At the GGA-PBEsol level, Al8YZr3 (P3m1, no. 156) shows a volume of the unit cell (Z = 1) of 215.1 Å³.
According to PBEsol+SOC, CuLaYZn (F-43m, no. 216) has a volume of the unit cell of 363.4 Å³, a number of atoms in the cell of 16 and a volume per atom of 22.71 Å³.
At the r²SCAN level, GeIrRh (Pnma, no. 62) shows a volume of the unit cell of 169.6 Å³ and a number of atoms in the cell of 12.
According to GGA-PBE, MgO4SnZn2 (C2/m, no. 12) has a volume of the unit cell (16 atoms) of 195.7 Å³.
According to PET-OMat-S (machine-learned potential), Ba2Co3Sb2O2 (I4/mmm) (remark: doubtful: it relaxed to a cell whose proportions differ from the given one's by over 8%) has a volume of the unit cell of 363.1 Å³ and a number of formula units Z of 2.
At the GGA-PBEsol level, As4Si3 (P31c, no. 159) shows a volume of the unit cell of 634.9 Å³ and a number of formula units Z of 4.
According to GGA-PBE, AsBr2KSn2 (P-6m2, no. 187) has a volume of the unit cell of 193.8 Å³, a number of formula units Z of 1 and a volume per atom of 32.30 Å³.
According to GGA-PBEsol, Y5Zn (P4/mmm, no. 123) has a volume of the unit cell of 167.7 Å³, a number of formula units Z of 1 and a volume per atom of 27.95 Å³.
According to r²SCAN, PbSSe4Zn4 (R3m, no. 160) has a volume of the unit cell (hexagonal axes, Z = 3) of 602.2 Å³ and a volume per atom of 20.07 Å³.
At the GGA-PBEsol level, CuPt2Zn5 (I4/mmm, no. 139) shows a volume of the unit cell (Z = 2) of 216.1 Å³.
According to r²SCAN, Lu2Mg3O6 (Cmc21) has a volume of the unit cell (Z = 4) of 480.9 Å³ and a volume per atom of 10.93 Å³.
According to MACE-MPA-0 (machine-learned potential), La2Ni2Au (Cmmm) has a volume of the unit cell (10 atoms) of 219.2 Å³.
According to r²SCAN, BaBi4CsO18Rb5Zr4 (P2/m, no. 10) has a volume of the unit cell of 1189 Å³ and a number of formula units Z of 2.
At the r²SCAN+D3(BJ) level, NbPt3S8 (P-3m1, no. 164) shows a volume of the unit cell (Z = 1) of 228.2 Å³ and a volume per atom of 19.01 Å³.
According to r²SCAN+rVV10, CCl4F4Ti (P-1, no. 2) has a volume of the unit cell (Z = 2) of 394.2 Å³.
At the r²SCAN+rVV10 level, AlAsCd2S2 (R3m, no. 160) shows a volume of the unit cell (hexagonal axes) of 444.4 Å³ and a number of formula units Z of 3.
According to r²SCAN, In5TaTi6 (Cmmm, no. 65) has a volume of the unit cell of 449.0 Å³, a number of formula units Z of 2 and a volume per atom of 18.71 Å³.
According to r²SCAN, BC4Y (I41/amd, no. 141) has a volume of the unit cell of 240.0 Å³ and a number of formula units Z of 4.
According to rSCAN, zirconium digermanide (ZrGe2) (P6/mmm, no. 191) has a volume of the unit cell of 56.77 Å³, a number of formula units Z of 1 and a volume per atom of 18.92 Å³.
According to SevenNet-0 (machine-learned potential), Mg5O6Sn (C2/m, no. 12) has a volume of the unit cell (Z = 2) of 260.8 Å³ and a volume per atom of 10.87 Å³.
According to PET-OMat-S (machine-learned potential), In3Al2Sb5 (C2/m) has a volume of the unit cell of 537.7 Å³, a number of formula units Z of 2 and a volume per atom of 26.89 Å³.
At the GGA-PBEsol level, Mg3S2SeTeZn (Fmm2, no. 42) shows a volume of the unit cell of 1588 Å³ and a number of formula units Z of 8.
At the PET-OMAD-S (machine-learned potential) level, Ag5Sr (P6/mmm, no. 191) shows a volume of the unit cell of 124.9 Å³ and a number of atoms in the cell of 6.
At the HSEsol level, YCu2Sn2 (P4/nmm) shows a volume of the unit cell of 197.7 Å³ and a number of atoms in the cell of 10.